Simulation summary

r2SCAN run on TaFe4Al3 in P4/mmm finished: energy above the convex hull = 83 meV/atom, cohesive energy Ec = 4.87 eV/atom, DOS(EF) = 0.25 per eV per atom, unrenormalized Sommerfeld coefficient γ0 = 4.72 mJ/(mol K²), crystallographic density Dx = 7.83 g/cm3, formation energy with SOC = -0.196 eV/atom
r2SCAN run on Y3Mn2N6 in I4/mmm finished: energy above the convex hull = 104 meV/atom, cohesive energy Ec = 5.50 eV/atom, DOS(EF) = 0.25 per eV per atom, unrenormalized Sommerfeld coefficient γ0 = 6.4 mJ/(mol K²), crystallographic density Dx = 5.79 g/cm3
r2SCAN run on La3Ni3Sn in P63/m finished: energy above the convex hull = 34 meV/atom, cohesive energy Ec = 4.61 eV/atom, DOS(EF) = 0.60 per eV per atom, unrenormalized Sommerfeld coefficient γ0 = 9.87 mJ/(mol K²), crystallographic density Dx = 6.88 g/cm3, formation energy with SOC = -0.469 eV/atom
r2SCAN run on Co3Rh in Pmm2 finished: energy above the convex hull = 45 meV/atom, cohesive energy Ec = 4.88 eV/atom, DOS(EF) = 0.65 per eV per atom, unrenormalized Sommerfeld coefficient γ0 = 6.16 mJ/(mol K²), crystallographic density Dx = 9.85 g/cm3
r2SCAN run on La2RhPtSi4 in Amm2 finished: energy above the convex hull = 85 meV/atom, cohesive energy Ec = 5.68 eV/atom, DOS(EF) = 0.46 per eV per atom, unrenormalized Sommerfeld coefficient γ0 = 8.64 mJ/(mol K²), crystallographic density Dx = 7.45 g/cm3, formation energy with SOC = -0.969 eV/atom
r2SCAN run on Hf2PS in R3m finished: energy above the convex hull = 159 meV/atom, cohesive energy Ec = 6.17 eV/atom, DOS(EF) = 0.57 per eV per atom, unrenormalized Sommerfeld coefficient γ0 = 5.40 mJ/(mol K²), crystallographic density Dx = 9.88 g/cm3, formation energy with SOC = -1.400 eV/atom
r2SCAN run on LaPtAuGa2 in P4/nmm finished: energy above the convex hull = 39 meV/atom, cohesive energy Ec = 4.64 eV/atom, DOS(EF) = 0.49 per eV per atom, unrenormalized Sommerfeld coefficient γ0 = 5.80 mJ/(mol K²), crystallographic density Dx = 11.03 g/cm3, formation energy with SOC = -0.904 eV/atom
r2SCAN run on Y2PdSn in Amm2 finished: energy above the convex hull = 60 meV/atom, cohesive energy Ec = 4.76 eV/atom, DOS(EF) = 0.48 per eV per atom, unrenormalized Sommerfeld coefficient γ0 = 4.56 mJ/(mol K²), crystallographic density Dx = 6.65 g/cm3, formation energy with SOC = -0.861 eV/atom